Mg-Sc-Bi compound MgScBi (No. 129) / SG4 / K0: 48 GPa
SrMnO2(SO4) (No. 62) / r²SCAN+U / largest atom-resolved magnetic moment: 2.47 Bohr magnetons / net magnetization: 0.00 T / energy of the lowest non-ferromagnetic order relative to the ferromagnetic state: -8 meV per magnetic atom
Fe-Co-Ir compound FeCoIr2 (No. 123) / r2SCAN meta-GGA / real permittivity ε′ at 633 nm: -16 / imaginary permittivity ε″ at 633 nm: 50
V5Cr4Fe (P4/mmm) / r2SCAN meta-GGA / N(EF): 0.71 per eV per atom
Ca3SbAs (Pmmn), holes / r²SCAN + spin-orbit coupling (remark: The undoped crystal's own electrons and holes change the coefficient by 10 μV/K or more up to 10¹⁸ per cm³ at 900 K, and the second set's often at heavier doping and lower temperature too. Those values hang on the gap, and on giving electrons and holes the same relaxation time. r2SCAN usually makes a gap too narrow. HSE06 gives these bands a gap of 1.19 eV) / Seebeck coefficient (1e+18 cm⁻³ doping, 900 K): 524 uV/K / Seebeck coefficient (1e+19 cm⁻³ doping, 900 K): 429 uV/K / Seebeck coefficient (1e+20 cm⁻³ doping, 900 K): 240 uV/K / Seebeck coefficient (1e+21 cm⁻³ doping, 900 K): 99 uV/K
MnCr2Se4 (C2/m), at 300 K / r2SCAN meta-GGA / grain-interior phonon thermal conductivity parallel to a at 100 nm grain size: 2.1 W m⁻¹ K⁻¹ / phonon thermal conductivity in the b direction inside one 100 nm grain: 4.7 W m⁻¹ K⁻¹ / lattice thermal conductivity along the c axis within a single 100 nm grain: 3.1 W m⁻¹ K⁻¹
a-Ta5.2Zr4.9La1.6Te20.9O67.3 / r²SCAN+rVV10 (remark: a learned potential made the glass) / harmonic specific heat at 100 K: 0.171 kJ/(kg K) / harmonic specific heat at 150 K: 0.241 kJ/(kg K) / harmonic specific heat at 200 K: 0.292 kJ/(kg K) / harmonic specific heat at 250 K: 0.331 kJ/(kg K) / harmonic specific heat at room temperature: 0.359 kJ/(kg K) / harmonic specific heat at 400 K: 0.396 kJ/(kg K)
KSi2P3 (No. 15), P_i center, under the most favorable growth conditions for the defect / r²SCAN with HSE06 band edges / formation energy with the Fermi level at midgap: 1.41 eV
KInP (potassium indium phosphide) (No. 12) / r²SCAN+rVV10 / 46 component of the elastic stiffness tensor in Voigt notation: 0.5 GPa
CuGa2S4 (copper gallium sulfide) (No. 111) / r2SCAN meta-GGA / average partial charge on copper by Bader partitioning: 0.66 e / average partial charge on gallium by Bader partitioning: 1.30 e / average partial charge on sulfur by Bader partitioning: -0.82 e
Sc-Hf-Ir compound ScHfIr2 (No. 225) / DFT (PBEsol) / average volume per atom: 16.7 Å³ per atom
Mn-Fe compound Mn4Fe (No. 87) / r2SCAN meta-GGA / volumetric mass density: 8.321 g cm⁻³ / mean nearest-neighbour distance: 2.423 angstrom / lattice parameter a: 6.081 angstrom / cell parameter along the c axis: 2.975 angstrom / mean Mn-site bond distance (CN = 14): 2.591 angstrom
Ag2ZrSe3 (silver zirconium selenide) (No. 1) / r2SCAN meta-GGA / modulus of rigidity: 17.8 GPa / elastic modulus (E): 47.3 GPa / Poisson's ratio: 0.33 / volumetric mass density: 6.53 g cm⁻³ / K: 45.0 GPa / universal anisotropy factor AU: 0.87
rhombohedral BiAlO3 (R3c), self-trapped electron / r2SCAN meta-GGA (remark: no self-trapped carrier was found) / trapping energy: 0.00 eV
CuBS2 (No. 4), hole-type charge carriers / HSE06 + spin-orbit coupling / maximum PF/τ at room temperature: 23 ×10¹⁰ W/(m K² s) / maximum PF/τ at 600 K: 46 ×10¹⁰ W/(m K² s) / maximum PF/τ at 900 K: 62 ×10¹⁰ W/(m K² s)
Y-Pd-Pt-Al compound YPdPtAl (No. 187) / r2SCAN meta-GGA / average QTAIM atomic volume of Y: 14.7 Å³ / average QTAIM atomic volume of Pd: 23.5 Å³ / average QTAIM atomic volume of Pt: 28.0 Å³ / average QTAIM atomic volume of Al: 8.6 Å³